| Compound | Symmetry | Theory | Result |
|---|---|---|---|
| Np4KO12 | C2/m | r2SCAN+U | magnetic moment 0.00 μB/formula unit |
| Bi3SbTe6 | R3m | HSE06 | net magnetic moment 0.00 μB per formula unit |